DFT results

With MACE-MPA-0 (machine-learned potential), we obtain for monoclinic MgZn2Se2Te [Cm] a volume of the unit cell of 322.1 Å³ and a number of formula units Z of 2.

With rev-vdW-DF2, we obtain for PtTe [R-3m] a unit cell volume (hexagonal axes) of 277.7 Å³ and a number of formula units Z of 6.

Calculations on monoclinic molybdenum manganese iron carbide Mo4Mn6Fe7C5 [Cm] with PBE yield a unit-cell volume of 457.2 Å³ and a number of atoms in the cell of 44.

With optPBE-vdW, we obtain for hexagonal ZrMn6GaSn5 intermetallic [P-6m2] a unit-cell volume of 222.7 Å³ and a number of formula units Z of 1.

Calculations on monoclinic C5Si3 [Pm] with HSE06 yield a cell volume V of 72.99 Å³ and a number of atoms in the cell of 8.

With r²SCAN, we obtain for monoclinic In4N2PSb [Cm] a cell volume (Z = 2) of 353.3 Å³.

Calculations on monoclinic silicon(IV) oxide (SiO2) [P21] with r²SCAN yield a unit cell volume (12 atoms) of 178.6 Å³.

With PBEsol, we obtain for cubic V6PtAl intermetallic [Pm-3] a unit cell volume of 107.1 Å³ and a number of atoms in the cell of 8.

With PBE, we obtain for cubic ordered PbTe0.75S0.25 [Pm-3m] a cell volume V of 271.5 Å³, a number of atoms in the cell of 8 and a volume per atom of 33.93 Å³.

With GFN1-xTB (tight binding), we obtain for orthorhombic indium aluminum arsenide InAl2As3 [Imm2] a unit cell volume (12 atoms) of 273.8 Å³.

With r²SCAN, we obtain for rhombohedral Gd4Ni3Ru3Ga2 intermetallic [R-3m] a unit cell volume (hexagonal axes) of 620.6 Å³, a number of formula units Z of 3 and a volume per atom of 17.24 Å³.

With PBE, we obtain for tetragonal Mg2CdPI2Cl [P4/mmm] a unit-cell volume (Z = 1) of 189.0 Å³ and a volume per atom of 27.00 Å³.

Calculations on Sr2Sb2O2S3 [C2/m] with PBEsol+D3 yield a cell volume of 375.5 Å³ and a number of atoms in the cell of 18.

Calculations on cubic NaPd intermetallic [Fd-3m] with AM05+SOC yield a volume of the unit cell (16 atoms) of 282.7 Å³.

With r²SCAN, we obtain for orthorhombic Sr4SiSe2 [Pmmn] a unit cell volume of 945.6 Å³ and a number of atoms in the cell of 28.

With r²SCAN, we obtain for monoclinic In4Al2As3Sb3 [Cm] a unit cell volume of 710.7 Å³ and a number of atoms in the cell of 24.